Computed values

With r²SCAN, we obtain for Li2ZnPbO4 in I-42m a calculated smallest direct gap of 1.210 eV.
With PBEsol, we obtain for GeSi8C in Cm a reflectance at 589 nm of 39.69 %, a refractive index at 589 nm of 4.375, an extinction coefficient at 589 nm of 0.352, a refractive index at 193 nm of 1.088 and an extinction coefficient at 193 nm of 2.782.
With r2SCAN+rVV10, we obtain for Cs₄Ho₃ErSe₈ in R-3m an energy of formation of -2.04 eV per atom.
Calculations on SrTi₂Nb₂O₆ in P4/mmm with r2SCAN+U yield a reflectance (450 nm) of 36 %, a reflectance (550 nm) of 39 %, a reflectance (633 nm) of 40 % and a reflectance (650 nm) of 40 %.
With PBEsol, we obtain for ScTiAl4 in F-43m a lowest optical phonon at the zone centre (negative if imaginary) of 137.2 cm⁻¹.
Calculations on LiCuHPS₄ in P1 with r²SCAN yield an elastic Debye temperature of 320.1 K.
With r²SCAN, we obtain for LaZn2Ga2 in I4/mmm an elastic constant (C11) of 129 GPa, an elastic constant (C12) of 38.1 GPa, an elastic constant (C13) of 62.6 GPa, an elastic constant (C33) of 124 GPa, an elastic constant (C44) of 55.3 GPa and an elastic constant (C66) of 47.0 GPa.
Calculations on KThCu₂P₂ in P-3m1 with r²SCAN yield a field gradient Vzz (K) of -2.22 ×10²¹ V/m², a field gradient's asymmetry (K) of 0.00, a quadrupole coupling size (K) of 3.24 MHz, a highest NQR line (K) of 1.62 MHz, a field gradient Vzz (Th) of 3.21 ×10²¹ V/m² and a field gradient's asymmetry (Th) of 0.00.
Calculations on Au₂Se₃ in C2/c with r2SCAN+rVV10 shifted to the HSE06 gap yield a calculated onset above band gap of 0.15 eV, an onset of direct absorption at 10 per μm of 0.85 eV, a direct absorption at 589 nm of 52 per μm and an efficiency of an ideal solar cell 0.5 μm thick by direct absorption of 11.8 %.
Calculations on rock-salt YBi with r²SCAN yield a density of 7.83 g/cm³, an energy above competing phases of -282 meV/atom, a cohesive energy of 4.33 eV/atom and a states at Fermi level of 0.11 per eV per atom.
Calculations on Y₂AgIn in Fm-3m with r²SCAN yield a colour CIELAB (L*) of 74, a colour CIELAB (a*) of 0.00, a colour CIELAB (b*) of 0.00 and a colour CIELAB (C*) of 0.00.
Calculations on TlErGeBr₆ in P312 with r2SCAN+rVV10 yield an electron mass (in the ab plane) of 1.4 m_e and an electron mass (along c) of 0.86 m_e.
With HSE06, we obtain for Rb₃BiPu₂Se₆ in C2/m a calculated band gap of 2.67 eV.
Calculations on SrNbP in P4/nmm with r2SCAN+rVV10 (remark: metallic, and in good metals electrons carry most of the heat) yield a bulk over shear modulus of 2.04, a longitudinal sound speed of 4.14 km/s, a transverse sound speed of 2.25 km/s, a mean sound speed of 2.51 km/s, a Debye temperature of 252 K and a minimum lattice thermal conductivity of 0.55 W/(m K).
With r²SCAN, we obtain for the (111) surface of La₃Bi₃O₁₁ in Pn-3 a surface energy of 0.41 J/m².
Calculations on ZnMn₃F₈ in C222 (calculated at 300 K) with r2SCAN+U yield a frequency below which heat is carried in 100 nm grains (50%) of 57 cm-1 and a frequency below which heat is carried in 100 nm grains (90%) of 165 cm-1.
Calculations on Sr₃Ga₂Si₄ in C2/m with r²SCAN yield an elastic constant (C46) of -4.8 GPa.
With PBEsol, we obtain for Pd₅AuCu₈ in Amm2 (remark: doubtful: it relaxed to a cell whose proportions differ from the given one's by over 8%) a volume of 12.9 Å³ per atom.
With r2SCAN+rVV10, we obtain for Cs₂SiSe₄ in C2/m (calculated at 300 K) a frequency below which heat is carried (50%) of 22 cm-1 and a frequency below which heat is carried (90%) of 49 cm-1.
With LDA, we obtain for HfPdCdAl in F-43m a density of states within about 0.2 eV of the Fermi level of 0.354 states/eV per atom and a mean Fermi velocity of 6.552 10⁵ m/s.
With r2SCAN shifted to the HSE06 gap, we obtain for Ca2SiS4 in P21/m an onset of direct absorption at 1 per μm of 4.38 eV, a calculated onset above band gap of 0.84 eV, an onset of direct absorption at 10 per μm of 4.86 eV, a direct absorption at 589 nm of 0.00 per μm and an efficiency of an ideal solar cell 0.5 μm thick by direct absorption of 0.0 %.
Calculations on BaMg₃Ni in Pm-3m with r²SCAN yield a magnetisation of 0.033 T and a spin polarisation at Fermi level of 53 %.
With r2SCAN+rVV10, we obtain for the (010) surface of Ag2CrO4 in Pnma (no spin) a surface energy of 0.57 J/m².
Calculations on YAm₄O₉ in Imm2 with r²SCAN yield an energy of formation of -3.23 eV per atom.
With PBEsol, we obtain for Co₅Pt₆ in Immm a net moment of 1.04 μB per atom.
With HSE06, we obtain for a missing N atom in non-crystalline Si₂N₂O (⟨…⟩ over sites) (remark: this method missed its lab check in oxides; a learned potential made the glass) a vertical level above valence band (charge +1 to 0) of 4.19 eV, a vertical level above valence band (charge 0 to +1) of 1.04 eV and a vertical level below conduction band (charge 0 to +1) of 3.68 eV.
Calculations on the (110) surface of beta-NaFeO2-type ZnGeN₂ with r2SCAN+rVV10 (remark: may be polar) yield a surface energy of 2.18 J/m².
With r²SCAN, we obtain for V₃Ir₄Zn in P4/mmm a sizes of spin moments (with spin-orbit coupling, V) of 0.72 μB.
Calculations on a statistically disordered mixed crystal of NiₓGe₁₋ₓO (x = 0.875) in Fm-3m with r2SCAN+U yield a mixing energy of 29.0 meV/atom, an interaction parameter of 0.530 eV per shared site, a net spin moment of 0.00 μB/atom, a density of 6.56 g/cm³ and a volume above Vegard's law of 0.8 %.
With r²SCAN, we obtain for RbScF₄ in Cmcm a volume of 17.7 Å³ per atom.
Calculations on Rb₂KRuF₆ in C2/m with HSE06 yield a calculated least direct gap of 2.67 eV.
With HSE06 + SOC, we obtain for the interface of GaAs₀.₅P₀.₃₇₅Sb₀.₁₂₅ with AlₓGa₁₋ₓAs (x = 0.75) grown on GaAs(001) an electron barrier from the first layer into the second of 0.042 eV, a hole barrier from the first layer into the second of 0.542 eV, a calculated first layer's gap of 1.377 eV and a calculated second layer's gap of 1.961 eV.